PtPd₂Ni₄ in R3m by r2SCAN+rVV10 (remark: another spin order may be lower) -> net moment m per formula unit 4.28 μB
NaLi3WO5 in P-1 by r²SCAN -> total spin moment 0.00 μB/formula unit
vanadium monoselenide in P6₃/mmc by GGA-PBE (remark: not the ground state) -> total magnetic moment per formula unit 2.45 μB
Fe₄Pt₃Ni in I4/mmm by LDA (VWN) (remark: another spin order may be lower) -> total spin moment 12.68 μB/formula unit
U3O8 in P-31m by rVV10+U (remark: another spin order may be lower) -> magnetic moment per formula unit 2.00 μB
BaPaReN₄ in P4/nmm by r2SCAN+rVV10 -> magnetic moment 0.00 μB per formula unit
KCaUCl₆ in P3̄1c by r2SCAN+U -> magnetic moment per formula unit 3.00 μB
Li₃Fe₃PdO₈ in R3̄m by revTPSS (remark: another spin order may be lower) -> total moment μ_tot 15.00 μB per formula unit
RbKMoCl₄Br₂ in C2 by WC (remark: another spin order may be lower) -> total spin moment 2.00 μB per formula unit
Rb₃Y₂ScSe₂S₄ in P3̄m1 by r²SCAN -> total moment μ_tot 0.00 μB per formula unit
Hf2MoAl3 in P63/mmc by r²SCAN (remark: the magnetic order is undecided) -> magnetic moment 0.00 μB per formula unit
GaTh₂GeTe₂ in Immm by r²SCAN -> magnetic moment per formula unit 0.00 μB